Computed values

* Y2CuAl3 (space group P3m1): HSE06 enthalpy of formation -0.5 eV per atom
* CoGeSTe (space group Cm), on the lattice of SnGeSTe: PBEsol lowest Γ-point phonon frequency excluding acoustic modes (imaginary reported as negative) 19.43 cm^-1
* ScNb₅C₆(011̄4) surface (space group P3̄m1): r2SCAN work function φ 3.6 eV
* Cd₂Zn₄S₃Se₃ (space group P3m1), +1% biaxial strain in the (10-10) plane: Stillinger-Weber (force field) E_strain 1.791 meV atom⁻¹, average in-plane normal stress (+ tensile, − compressive) 1.262 GPa
* Li2Cu5S5 (space group R-3m): r2SCAN net magnetic moment μ 0.0 μB per atom
* FeNi₃Rh₂ (space group C2/m): r2SCAN C11 391 GPa, C12 161 GPa, C13 129 GPa, C22 315 GPa, C23 158 GPa, C33 350 GPa
* Ta2MoWSi2C6 (space group Cm), +2.4% biaxial strain in the (001) plane: r2SCAN+D3(BJ)-ATM atomic volume 13 Å³ per atom
* BaTeS3 (space group Pnma), holes: HSE06 + spin-orbit coupling Seebeck coefficient S at T = 300 K and doping concentration 1e+18 cm⁻³ 612 uV/K, Seebeck coefficient S at T = 300 K and doping concentration 1e+19 cm⁻³ 414 uV/K, Seebeck coefficient S at T = 300 K and doping concentration 1e+20 cm⁻³ 227 uV/K, Seebeck coefficient S at T = 300 K and doping concentration 1e+21 cm⁻³ 77 uV/K
* NiIrGe₂ (space group Pmc2₁): r2SCAN absorptive part of the interband relative permittivity at 3 eV 17, absorptive part of the interband relative permittivity at 5 eV 12
* hexagonal molybdenum phosphide, Zn atom occupying a Mo lattice site (ZnMo), 1 in 27: r2SCAN energy of substitution 3.0 eV
* CH/W₀.₇₅Mo₀.₂₅Te₂ heterobilayer: HSE06 with r2SCAN's spin-orbit shift calculated energy gap of W0.75Mo0.25Te2 1.22 eV, calculated energy gap of CH 4.32 eV
* KNa₂CuO₂ (space group I4mm): r2SCAN (remark: signs depend on the cell's orientation) r33 (electronic contribution) 0.16 pm/V, r51 (electronic contribution) 0.11 pm/V, r13 (electronic contribution) 0.11 pm/V
* I41/amd WB(001) on Fm-3m Au(100), fit 2: r2SCAN+rVV10 separation work 2.74 J m-2, minimum distance across the interface d_min 2.14 Å, contact potential difference -0.459 eV
* Ti2C (space group Fd-3m): r2SCAN nearest-neighbour bond length d(Ti–C) 2.10 Å
* CuIn2Se3Cl (space group P1), neutral Cu vacancy, 35-atom cell: r2SCAN+rVV10 calculated maximum gap around the Fermi energy 1.158 eV, calculated E_LUMO − E_HOMO 0.000 eV
* Ba3MgAu (space group C2/m): r2SCAN energy above hull (E_hull) 67 meV atom⁻¹, E_coh 2.56 eV per atom, theoretical density 4.67 g/cc, E_form (SOC) -0.306 eV per atom
* YW₂Fe₁₀ (space group Immm): r2SCAN Y 4d orbital occupancy per atom 2.3, occupied Y 4d band centre relative to E_F -2.40 eV, W 5d orbital occupancy per atom 5.1, occupied W 5d band centre relative to E_F -2.76 eV, Fe 3d orbital occupancy per atom 6.7, occupied Fe 3d band centre relative to E_F -2.59 eV
* Mg₂Pd₉Sn (space group P4/mmm): r2SCAN absorptive part of the interband relative permittivity at 3 eV 11, absorptive part of the interband relative permittivity at 5 eV 5.3
* PdTeIBr (space group P1̄): r2SCAN+rVV10 shifted to the HSE06 gap refractive index n (λ → ∞) 3.68, ε_∞ 13.5, index of refraction n for 589 nm light 4.45, long-wavelength birefringence 0.884, birefringence (λ = 589 nm) 0.823, threshold energy for direct absorption of 1 per micrometer 1.27 eV
* interface between a-Hf₀.₉Ca₀.₁O₁.₁₆N₀.₅ and 4H-SiC: r2SCAN with hybrid band edges (remark: a learned potential made the glass; this method failed a lab check: barrier for electrons) ΔE_c (Hf₀.₉Ca₀.₁O₁.₁₆N₀.₅ relative to 4H-SiC) -0.058 eV
* amorphous Hf58Al42 oxynitride with 35% N: r2SCAN+rVV10 (remark: a learned potential made the glass) minimum thermal conductivity κ_min at 300 K from the Cahill model 1.0 W m-1 K-1, glass-limit thermal conductivity from Cahill's formula for T ≫ Θ_D 1.2 W m-1 K-1, longitudinal acoustic velocity 5.46 km s⁻¹, v_T 2.93 km s⁻¹
* CaSn₅Se₆ (space group C2/m), mobile holes (h⁺): r2SCAN + spin-orbit coupling (remark: The undoped crystal's own electrons and holes change the coefficient by 10 μV/K or more up to 10¹⁹ per cm³ at 600 K and up to 10¹⁹ at 900 K, and the second set's often at heavier doping and lower temperature too. Those values hang on the gap, and on giving electrons and holes the same relaxation time. r2SCAN usually makes a gap too narrow. HSE06 gives these bands a gap of 0.35 eV) Seebeck coefficient S at T = 600 K and doping concentration 1e+18 cm⁻³ 158 uV/K, Seebeck coefficient S at T = 600 K and doping concentration 1e+19 cm⁻³ 292 uV/K, Seebeck coefficient S at T = 600 K and doping concentration 1e+20 cm⁻³ 162 uV/K, Seebeck coefficient S at T = 600 K and doping concentration 1e+21 cm⁻³ 63 uV/K
* Y₂ScGa₆ (space group P6/mmm): r2SCAN Y-site V_zz 0.98 ×10²¹ V/m², electric field gradient asymmetry η at the yttrium nucleus 0.00, Sc-site V_zz 0.58 ×10²¹ V/m², electric field gradient asymmetry η at the scandium nucleus 0.00, magnitude of the Sc quadrupole coupling constant 3.06 MHz, frequency of the uppermost Sc NQR line 0.656 MHz
* NbW₄Mo (space group C2/m): r2SCAN CIE L* 80, a* (CIELAB colour) 1, CIE 1976 b* coordinate 2, C* (CIELAB color) 3